Calculated properties

ordered KSe₀.₅S₀.₅ in P6₃mc, +4.5% (0001) biaxial strain
functional: DFT-r2SCAN
lowest zone-center optical phonon frequency (negative if imaginary): 39.46 cm-1
mean electronic dielectric constant ε∞: 3.341
n_avg (long-wavelength limit, mean over directions): 1.828

Rh₃PtSn₄ in Pm, 119Sn Mössbauer resonance
functional: DFT-r2SCAN
site-averaged isomer shift δIS (CaSnO₃ or SnO₂ reference): 1.74 mm/s

TiVMoPt in F-43m
functional: DFT-r2SCAN
magnitude of ms(V) with SOC: 1.09 Bohr magnetons
magnitude of ms(Mo) with SOC: 0.30 Bohr magnetons
total spin moment M_spin with spin–orbit coupling (SOC): 0.93 μB per formula unit

La (0001) (P6₃/mmc)/CaO (100) (Fm3̄m) interface
functional: r2SCAN+rVV10
remark: this method failed a lab check: work of separation
work of interfacial separation: 0.749 J/m^2

In₂GeBr₂I₂ in C2/m
functional: DFT-PBEsol
average nearest-neighbor distance at the 6-coordinate Ge site: 2.863 Å

YIn₅I₈ in C2
functional: r2SCAN+rVV10
energy above the convex hull: 52 meV per atom
cohesive energy (E_coh): 2.87 eV atom⁻¹
density: 5.09 g cm⁻³
DFT+SOC formation energy: -0.767 eV atom⁻¹

copper selenite (CuSeO₃) in P1̄
functional: rVV10
remark: not the ground state
lowest zone-center optical phonon frequency (negative if imaginary): 83.28 cm-1

NdPmAl₂O₆ in Imm2
functional: DFT-HSE06
remark: 4f levels left out
calculated E_gap: 5.29 eV

Ti₂Au in I4/mmm
functional: DFT-PBEsol
calculated E_gap: 0.00 eV

Fe₂TiSb in Fm3̄m
functional: DFT-r2SCAN
average QTAIM charge of Fe: -0.40 e
average QTAIM charge of Ti: 1.24 e
average QTAIM charge of Sb: -0.44 e

CeEu2TaO6 in P21/c
functional: r2SCAN+U
Eu 4f orbital occupancy per atom: 6.9
barycentre of the filled part of the Eu 4f band referenced to the valence band edge Ev: -0.13 eV
Ta 5d orbital occupancy per atom: 2.3
barycentre of the filled part of the Ta 5d band referenced to the valence band edge Ev: -6.85 eV
O 2p orbital occupancy per atom: 4.8
barycentre of the filled part of the O 2p band referenced to the valence band edge Ev: -5.40 eV

BaAc₂TiN₄ in Cmcm
functional: DFT-r2SCAN
electric field gradient (EFG) Vzz at titanium nuclei: 4.14 ×10²¹ V/m²
Ti quadrupolar asymmetry parameter ηQ: 0.12
unsigned quadrupole coupling constant (QCC) of Ti: 24.7 MHz
frequency of the uppermost Ti NQR line: 5.29 MHz

ZrTiSnC in P3̄m1
functional: DFT-r2SCAN
L* (CIELAB colour): 75
a*: -2
b*: 1
C* value in CIELAB color space: 2

SrCaAu2Ga2 in P-3m1, (11-20) surface, 4.6 Å film
functional: HISS
remark: doubtful
electronic DOS in a window of about ±0.2 eV centered on the Fermi energy: 0.518 states/eV per atom

Hf2Co3Ir in R-3m
functional: DFT-r2SCAN
interband imaginary permittivity ε″ at 3 eV: 18
interband imaginary permittivity ε″ at 5 eV: 9.4

Cs₂AgMg₂F₇ in I4/mmm
functional: DFT-HSE06
calculated min. direct gap: 5.59 eV
calculated band gap including spin-orbit coupling: 5.34 eV
calculated smallest direct gap including spin–orbit coupling (SOC): 5.41 eV

PrMg₂ (111) (Fd3̄m)/La₂GeI₂ (0001) (R3̄m) interface
functional: r2SCAN+rVV10
remark: this method failed a lab check: work of separation
work of interfacial separation: 0.55 J/m^2

La₂Ag₂GeSi in P6̄m2
functional: DFT-r2SCAN
unsigned quadrupole coupling constant (QCC) of Ge: 17.8 MHz
frequency of the uppermost Ge NQR line: 2.96 MHz
electric field gradient (EFG) Vzz at silicon nuclei: -1.68 ×10²¹ V/m²
Si quadrupolar asymmetry parameter ηQ: 0.00

SrIrGaAl3 in Pmma
functional: DFT-r2SCAN
Ir 5d orbital occupancy per atom: 8.2
EF-referenced center of mass of the occupied Ir 5d partial DOS: -3.37 eV
Ga 4s orbital occupancy per atom: 1.1
EF-referenced center of mass of the occupied Ga 4s partial DOS: -6.28 eV
Ga 4p orbital occupancy per atom: 2.4
EF-referenced center of mass of the occupied Ga 4p partial DOS: -3.24 eV

4H-SiC (0001̄) with an Au₃Cu overlayer
functional: r2SCAN with HSE06 band edges
remark: this method failed its lab check
n-type barrier height: 1.51 eV
p-type barrier height: 1.63 eV

CuNbO₄ in P2/c
functional: DFT-r2SCAN
largest site-resolved magnetic moment: 1.02 Bohr magnetons
volume magnetization μ0M: 0.00 T
energy by which FM order is favored over the best competing order: -33 meV per magnetic atom

CoInSb in F4̄3m
functional: DFT-r2SCAN
wavelength of the dip in R(λ): 450 nm
reflectance R(λ_dip): 38 %

Cd3Be5S4Se4 in P3m1
functional: DFT-r2SCAN
volume: 19.7 Å³/atom

Au6CuAl2 in C2/m, +3.6% biaxial strain in the (001) plane
functional: DFT-PBEsol
volume: 16.4 Å³/atom